DFT results

r²SCAN run on monoclinic Tb₂Cu(SO₄)₂(OH)₄ in P2₁/c, No. 14 finished: volume of the conventional unit cell = 443.5 Å³, number of atoms in the cell = 42
GGA-PBEsol run on rhombohedral Cd₅Hg₃Se₆Te₂ in R3m, No. 160 finished: volume of the conventional unit cell (hexagonal axes, 48 atoms) = 1432 Å³, volume per atom = 29.83 Å³
MACE-MPA-0+D3(BJ) (machine-learned potential) run on Ga3InN4 in Cm finished: volume of the conventional unit cell (32 atoms) = 395.6 Å³
r²SCAN run on Ir4Co in R-3m finished: volume of the conventional unit cell (hexagonal axes) = 204.9 Å³, number of formula units Z = 3, volume per atom = 13.66 Å³
DFT-LDA run on monoclinic Ge₂Sb₂Se₅ in Cm, No. 8 finished: volume of the conventional unit cell (Z = 2) = 442.3 Å³
r²SCAN run on LiBa2ScO4 in P4/mmm finished: volume of the conventional unit cell (8 atoms) = 136.0 Å³
PET-OMAD-S (machine-learned potential) run on rhombohedral Zn₃Sb₂ in R3̄c, No. 167 finished: volume of the conventional unit cell (hexagonal axes) = 641.4 Å³, number of formula units Z = 6
GGA-PBEsol run on Ba4CdTe5 in I4/mmm finished: volume of the conventional unit cell (Z = 2) = 786.5 Å³
GGA-PBEsol run on monoclinic Ge₅Si₇C₄ in Pm, No. 6 finished: volume of the conventional unit cell (16 atoms) = 247.6 Å³
GGA-PBE run on tetragonal TiBe₁₂ finished: volume of the conventional unit cell = 222.6 Å³, number of formula units Z = 2
r2SCAN+SOC run on orthorhombic TaMo₃ in Immm, No. 71 finished: volume of the conventional unit cell = 128.9 Å³, number of atoms in the cell = 8
SevenNet-l3i5 (machine-learned potential) run on Heusler Co2MnGa in Fm-3m finished: volume of the conventional unit cell = 187.0 Å³, number of atoms in the cell = 16